We ran DFT-r2SCAN on Pt3Ti8Zn (#12) and found that its volume of the conventional unit cell is 381.1 Å³ and its number of formula units Z is 2.
We ran SevenNet-l3i5 (machine-learned potential) on AlCdCuMn (#99) and found that its unit cell volume is 59.60 Å³, its number of atoms in the cell is 4 and its volume per atom is 14.90 Å³.
When H5Mn8 (#115) is calculated with DFT-r2SCAN, the cell volume V (13 atoms) is 120.6 Å³ and the volume per atom is 9.280 Å³.
We ran r²SCAN+rVV10 on ZnSn2SiO5 (P21/c) and found that its cell volume (Z = 4) is 520.2 Å³.
We ran DFT-PBEsol on zinc blende boron phosphide and found that its unit cell volume is 92.50 Å³, its number of formula units Z is 4 and its volume per atom is 11.56 Å³.
We ran DFT-PBEsol on Al6MnSi2 (#189) and found that its cell volume is 136.2 Å³ and its number of atoms in the cell is 9.
We ran EAM (force field) on Co2Ni3Pt5 (#12) and found that its unit cell volume is 254.5 Å³ and its number of formula units Z is 2.
When BaCa3S4 (Cmmm) is calculated with MACE-MPA-0 (machine-learned potential), the volume of the unit cell is 416.9 Å³ and the number of formula units Z is 2.
When Ni3Cu2Pb (P4/nmm) is calculated with DFT-r2SCAN, the conventional cell volume is 172.4 Å³ and the number of formula units Z is 2.
We ran PBE0 on antifluorite Mg2Ge (Fm-3m) and found that its cell volume (Z = 4) is 259.3 Å³ and its volume per atom is 21.61 Å³.
When Ca2Cu9Sr (#166) is calculated with DFT-r2SCAN, the unit-cell volume (hexagonal axes, 36 atoms) is 591.1 Å³.
We ran r²SCAN+rVV10 on Fe4MgMn2N2Zn (#139) and found that its cell volume V is 232.4 Å³ and its number of atoms in the cell is 20.
We ran rVV10 on HfNbS2Te2 (#156) and found that its conventional cell volume is 151.4 Å³ and its number of formula units Z is 1.
When CGeSi6Sn2 (#8) is calculated with DFT-PBEsol, the volume of the conventional unit cell is 412.6 Å³ and the number of atoms in the cell is 20.
When Pt6Se5Te (#155) is calculated with DFT-PBEsol, the conventional cell volume (hexagonal axes, 36 atoms) is 678.4 Å³ and the volume per atom is 18.84 Å³.
When KBiCu2S3 (P-1) is calculated with DFT-r2SCAN, the volume of the unit cell (28 atoms) is 627.2 Å³.
When antimony telluroiodide (#156) is calculated with DFT (LDA), the unit cell volume is 103.3 Å³ and the number of formula units Z is 1.
We ran r²SCAN+rVV10 on C16H17NO5S (#2) and found that its unit cell volume (80 atoms) is 778.4 Å³.
When PdNiGe2 (Pmn21) is calculated with PET-OMat-S (machine-learned potential), the cell volume (8 atoms) is 121.8 Å³.
We ran DFT-PBE on Co4Mo5Si6Ti (#38) and found that its volume of the conventional unit cell is 421.8 Å³ and its number of atoms in the cell is 32.
We ran DFT-r2SCAN on Au6Mg5Ti (#71) and found that its unit-cell volume is 419.5 Å³ and its number of formula units Z is 2.
When Ga3InN5Y (#44) is calculated with DFT-PBE, the unit-cell volume is 232.2 Å³ and the number of formula units Z is 2.
We ran DFT-r2SCAN on AgGaO5S (#15) and found that its unit cell volume (32 atoms) is 373.1 Å³.
When AlAs6Ga5 (#8) is calculated with DFT-PBEsol, the unit cell volume is 552.5 Å³ and the number of atoms in the cell is 24.